Task: estimate the DFT (PBEsol) result for tetragonal PtCo₄Ir₃ (P4mm).
Answer: vt (polycrystal) 3.001 km/s and Debye temperature from elastic constants 429.8 K